MnCrF7 [P21/c] was studied in r2SCAN+U+rVV10, where its unit-cell volume (Z = 4) equals 408.2 Å³.

BaMgIn3Ga [P3m1] was studied in SOGGA11, where its unit-cell volume equals 182.7 Å³ and its number of atoms in the cell equals 6.

Within r²SCAN, CaAl3B [I4mm] is found to have a unit-cell volume of 164.7 Å³ and a number of formula units Z of 2.

Te2I [C2/m] was studied in rev-vdW-DF2, where its unit-cell volume equals 441.6 Å³, its number of atoms in the cell equals 12 and its volume per atom equals 36.80 Å³.

Within r2SCAN+rVV10, Mg2SiTe4 [P-42c] is found to have a unit-cell volume (14 atoms) of 553.6 Å³ and a volume per atom of 39.54 Å³.

Within r2SCAN+rVV10, SrCaSn2As2 [P4mm] is found to have a unit-cell volume (6 atoms) of 169.6 Å³.

Within SevenNet-0 (machine-learned potential), InAlAsSb [Pmm2] is found to have a unit-cell volume (4 atoms) of 118.6 Å³.

ZnMnF5 [C2/c] was studied in PBE+U, where its unit-cell volume equals 374.9 Å³ and its number of atoms in the cell equals 28.